Computed values

With DFT-r2SCAN, we obtain for D019 GaFe₃ (spins 120° order) (remark: doubtful) a relative energy ΔE (FM start = 0) of 361.5 meV per Fe atom.